Computed values

hexagonal Mn5Si3 in P63/mcm was studied in r²SCAN, where its elastic modulus c11 equals 285 GPa, its elastic modulus c12 equals 132 GPa, its elastic modulus c13 equals 36.7 GPa, its elastic modulus c33 equals 342 GPa and its elastic modulus c44 equals 73.3 GPa.

Conduction-band electrons in Ca2AlF7 in Pnma was studied in r²SCAN+SOC, where its Seebeck coefficient at 600 K and a carrier concentration of 1e+18 cm⁻³ equals -520 μV/K, its Seebeck coefficient at 600 K and a carrier concentration of 1e+19 cm⁻³ equals -324 μV/K and its Seebeck coefficient at 600 K and a carrier concentration of 1e+20 cm⁻³ equals -144 μV/K.

HfPt2Au in Pmmn was studied in r²SCAN, where its Hf 5d partial density of states at the Fermi level per eV per Hf atom equals 0.54, its Pt 5d partial density of states at the Fermi level per eV per Pt atom equals 0.17 and its Au 5d partial density of states at the Fermi level per eV per Au atom equals 0.091.

Within r²SCAN, Au5GaSn in P4/mmm is found to have an average atomic basin volume of gold from Bader analysis of 20.8 Å^3, an average atomic basin volume of gallium from Bader analysis of 11.6 Å^3 and an average atomic basin volume of tin from Bader analysis of 17.8 Å^3.

In5BiS2Se2Te5 in Cm was studied in r²SCAN+D3(BJ), where its formation energy equals -0.49 eV atom⁻¹.

La2NiPt3Zn4 in P-4m2 was studied in r²SCAN, where its Ni quadrupolar coupling constant CQ (absolute value) equals 3.81 MHz and its highest Ni NQR frequency equals 1.90 MHz.

ZnAl2O4 spinel (r2SCAN-D4 optimized structure) was studied in r²SCAN (remark: of the electrons alone, at long wavelengths), where its refractive index equals 1.79 and its n_max − n_min equals 0.000. When it is measured, the refractive index is 1.782 (spinel, at 589 nm).

Within r²SCAN, W2MnFe3 in P63/mmc (remark: metallic, and in good metals electrons carry most of the heat) is found to have a B/G of 1.75, a longitudinal sound velocity vL of 5.51 km/s, a transverse elastic wave velocity vt of 3.14 km/s, a Debye velocity of 3.49 km/s, a Debye temperature TD of 447 K and a minimum lattice thermal conductivity of 1.2 W/m-K.

The (10-11) facet of Ba3ScTe5 in P63/mcm (terminated by a half-occupied layer of BaTe, with Te beneath) was studied in r²SCAN+rVV10, where its surface energy equals 0.60 J/m2.

Within r²SCAN, Mg2ZrIr2 in Cmmm (remark: elastically unstable) is found to have an elastic modulus c44 of -79.5 GPa, an elastic modulus c55 of 62.5 GPa and an elastic modulus c66 of 52.5 GPa.

Within r²SCAN, ZrGeTe in P4/nmm is found to have a ħω_max of 31 meV.

Within r²SCAN, CaZnSi2N4 in I-4 is found to have a Ca root mean square displacement (1D RMSD) at 0 K of 0.048 Å, a Zn root mean square displacement (1D RMSD) at 0 K of 0.043 Å, a Si root mean square displacement (1D RMSD) at 0 K of 0.039 Å and a N root mean square displacement (1D RMSD) at 0 K of 0.052 Å.